| Compound | Space group | Method | Remark | Net moment per formula unit [μB] |
|---|---|---|---|---|
| orthorhombic Ba1 Mn2 Pb2 | #69 | DFT (r2SCAN) | another spin order may be lower | 8.15 |